{"formula": "orthorhombic Ni3MnO4", "sg": "Cmmm, no. 65", "xc": "r2SCAN+U", "maximum on-site magnetic moment [μ_B]": 4.18, "magnetization [T]": 0.00, "min(E_non-FM) − EFM [meV per magnetic atom]": -96}
{"formula": "rhombohedral FeRhF6", "sg": "R-3, no. 148", "xc": "r²SCAN", "maximum on-site magnetic moment [μ_B]": 3.97, "magnetization [T]": 0.60, "min(E_non-FM) − EFM [meV per magnetic atom]": 2}
{"formula": "Ba2CrF6", "sg": "Pmmm", "xc": "r2SCAN+U", "maximum on-site magnetic moment [μ_B]": 2.90, "magnetization [T]": 0.00, "min(E_non-FM) − EFM [meV per magnetic atom]": -26.9}
{"formula": "triclinic CuBrCl8", "sg": "P1, no. 1", "xc": "GGA-PBE", "maximum on-site magnetic moment [μ_B]": 0.65, "magnetization [T]": 0.00, "min(E_non-FM) − EFM [meV per magnetic atom]": 0.0}
{"formula": "PaSiSe", "sg": "P4/nmm", "xc": "r²SCAN", "remark": "the magnetic order is undecided", "maximum on-site magnetic moment [μ_B]": 0.18, "magnetization [T]": 0.00, "spin polarization ratio at the Fermi energy (absolute value) [%]": 0.0, "min(E_non-FM) − EFM [meV per magnetic atom]": -2}
{"formula": "orthorhombic Sr2FeO3", "sg": "Immm, no. 71", "observed": "Sr2FeO3 (phase not stated): ordered moment = 3.1 μB (for Fe)", "xc": "r2SCAN+U+rVV10", "maximum on-site magnetic moment [μ_B]": 3.36, "magnetization [T]": 0.00, "min(E_non-FM) − EFM [meV per magnetic atom]": -82}
{"formula": "triclinic Sr3YCrTc3O12", "sg": "P1, no. 1", "xc": "r2SCAN+U", "maximum on-site magnetic moment [μ_B]": 2.33, "magnetization [T]": 0.00, "min(E_non-FM) − EFM [meV per magnetic atom]": -199}
{"formula": "orthorhombic Gd3Pd6Si4", "sg": "Cmmm, no. 65", "xc": "r²SCAN", "remark": "the magnetic order is undecided", "maximum on-site magnetic moment [μ_B]": 7.11, "magnetization [T]": 0.00, "spin polarization ratio at the Fermi energy (absolute value) [%]": 0.0, "min(E_non-FM) − EFM [meV per magnetic atom]": -1}
{"formula": "hexagonal MnAu3", "sg": "P63/mmc, no. 194", "xc": "r²SCAN", "maximum on-site magnetic moment [μ_B]": 4.36, "magnetization [T]": 0.00, "spin polarization ratio at the Fermi energy (absolute value) [%]": 0.0, "min(E_non-FM) − EFM [meV per magnetic atom]": -18}
{"formula": "YFeCoSi2", "sg": "P4/nmm", "xc": "r²SCAN", "remark": "the magnetic order is undecided", "maximum on-site magnetic moment [μ_B]": 2.53, "magnetization [T]": 0.00, "spin polarization ratio at the Fermi energy (absolute value) [%]": 0.0, "min(E_non-FM) − EFM [meV per magnetic atom]": -3.3}
{"formula": "orthorhombic MnVO4", "sg": "Pnc2, no. 30", "xc": "r²SCAN", "maximum on-site magnetic moment [μ_B]": 3.02, "magnetization [T]": 0.81, "spin polarization ratio at the Fermi energy (absolute value) [%]": 100, "min(E_non-FM) − EFM [meV per magnetic atom]": 34}
{"formula": "hexagonal KLi2Gd2As3", "sg": "P-6m2, no. 187", "xc": "r²SCAN", "maximum on-site magnetic moment [μ_B]": 7.03, "magnetization [T]": 0.85, "spin polarization ratio at the Fermi energy (absolute value) [%]": 100, "min(E_non-FM) − EFM [meV per magnetic atom]": 0.0}
{"formula": "LuHfTi2Ge2", "sg": "P4/nmm", "xc": "r²SCAN", "maximum on-site magnetic moment [μ_B]": 0.86, "magnetization [T]": 0.28, "spin polarization ratio at the Fermi energy (absolute value) [%]": 15, "min(E_non-FM) − EFM [meV per magnetic atom]": 22}
{"formula": "NaCaCo2F7", "sg": "Imma", "xc": "r2SCAN+U", "maximum on-site magnetic moment [μ_B]": 2.64, "magnetization [T]": 0.00, "min(E_non-FM) − EFM [meV per magnetic atom]": -14}
{"formula": "rhombohedral SrCoGe2O6", "sg": "R-3, no. 148", "xc": "r2SCAN+U", "remark": "the magnetic order is undecided", "maximum on-site magnetic moment [μ_B]": 2.61, "magnetization [T]": 0.26, "min(E_non-FM) − EFM [meV per magnetic atom]": 0.0}
{"formula": "tetragonal iron(IV) fluoride", "sg": "I4/mmm, no. 139", "xc": "r²SCAN", "maximum on-site magnetic moment [μ_B]": 2.98, "magnetization [T]": 0.00, "min(E_non-FM) − EFM [meV per magnetic atom]": -57.6}
{"formula": "tetragonal TaCo2Ni7", "sg": "P4/nmm, no. 129", "xc": "r²SCAN", "remark": "the magnetic order is undecided", "maximum on-site magnetic moment [μ_B]": 2.09, "magnetization [T]": 0.66, "spin polarization ratio at the Fermi energy (absolute value) [%]": 58, "min(E_non-FM) − EFM [meV per magnetic atom]": 0.0}
{"formula": "orthorhombic Zr3Co", "sg": "Cmcm, no. 63", "xc": "r²SCAN", "maximum on-site magnetic moment [μ_B]": 0.86, "magnetization [T]": 0.00, "spin polarization ratio at the Fermi energy (absolute value) [%]": 0.0, "min(E_non-FM) − EFM [meV per magnetic atom]": -14}
{"formula": "MoFeSi", "sg": "Pnma", "xc": "r²SCAN", "maximum on-site magnetic moment [μ_B]": 2.43, "magnetization [T]": 0.00, "spin polarization ratio at the Fermi energy (absolute value) [%]": 0.0, "min(E_non-FM) − EFM [meV per magnetic atom]": -31.2}
{"formula": "trigonal Cs2MnFeCl6", "sg": "P-3m1, no. 164", "xc": "r2SCAN+rVV10", "maximum on-site magnetic moment [μ_B]": 4.39, "magnetization [T]": 0.00, "min(E_non-FM) − EFM [meV per magnetic atom]": -1}
{"formula": "tetragonal MnCu2Zn", "sg": "P4/mmm, no. 123", "xc": "r²SCAN", "maximum on-site magnetic moment [μ_B]": 3.85, "magnetization [T]": 0.00, "spin polarization ratio at the Fermi energy (absolute value) [%]": 0.0, "min(E_non-FM) − EFM [meV per magnetic atom]": -143}
{"formula": "orthorhombic Mn2HF3", "sg": "Amm2, no. 38", "xc": "r2SCAN+U", "maximum on-site magnetic moment [μ_B]": 4.06, "magnetization [T]": 0.00, "min(E_non-FM) − EFM [meV per magnetic atom]": -29}
{"formula": "cubic NiAcO3", "sg": "Pm-3m, no. 221", "xc": "r²SCAN", "maximum on-site magnetic moment [μ_B]": 1.04, "magnetization [T]": 0.20, "spin polarization ratio at the Fermi energy (absolute value) [%]": 100}
{"formula": "rhombohedral BaNi4O8", "sg": "R-3m, no. 166", "xc": "r2SCAN+U", "maximum on-site magnetic moment [μ_B]": 1.67, "magnetization [T]": 0.00, "min(E_non-FM) − EFM [meV per magnetic atom]": -2}
{"formula": "orthorhombic Cs2Mn3S4", "sg": "C222, no. 21", "xc": "r²SCAN", "maximum on-site magnetic moment [μ_B]": 4.11, "magnetization [T]": 0.25, "min(E_non-FM) − EFM [meV per magnetic atom]": -346}
{"formula": "KFe3TiO7", "sg": "P312", "xc": "r2SCAN+U", "maximum on-site magnetic moment [μ_B]": 3.94, "magnetization [T]": 0.00, "min(E_non-FM) − EFM [meV per magnetic atom]": -248}
{"formula": "triclinic NiVO(OH)4·H2O", "sg": "P1, no. 1", "xc": "r2SCAN+U+rVV10", "maximum on-site magnetic moment [μ_B]": 1.70, "magnetization [T]": 0.00, "min(E_non-FM) − EFM [meV per magnetic atom]": -7.4}
{"formula": "orthorhombic erbium orthochromite", "observed": "ordered moment = 5.2 μB (for Er, 4.2 K)", "xc": "r2SCAN+U", "remark": "4f moments left out", "maximum on-site magnetic moment [μ_B]": 2.37, "magnetization [T]": 0.00, "min(E_non-FM) − EFM [meV per magnetic atom]": -22}
{"formula": "rhombohedral Li2RuF", "sg": "R-3m, no. 166", "xc": "r²SCAN", "maximum on-site magnetic moment [μ_B]": 0.76, "spin polarization ratio at the Fermi energy (absolute value) [%]": 16}
{"formula": "orthorhombic KMnO2", "sg": "Pmmn, no. 59", "xc": "r2SCAN+rVV10", "maximum on-site magnetic moment [μ_B]": 3.20, "magnetization [T]": 0.00, "min(E_non-FM) − EFM [meV per magnetic atom]": -85}
{"formula": "hexagonal ZrCoSn", "sg": "P-62m, no. 189", "xc": "r2SCAN+rVV10", "maximum on-site magnetic moment [μ_B]": 1.31, "magnetization [T]": 0.00, "spin polarization ratio at the Fermi energy (absolute value) [%]": 0.0, "min(E_non-FM) − EFM [meV per magnetic atom]": -88}
{"formula": "cubic Cs2GdMn(CN)6", "sg": "Fm-3m, no. 225", "xc": "r²SCAN", "maximum on-site magnetic moment [μ_B]": 6.88, "magnetization [T]": 0.25, "min(E_non-FM) − EFM [meV per magnetic atom]": 0.0}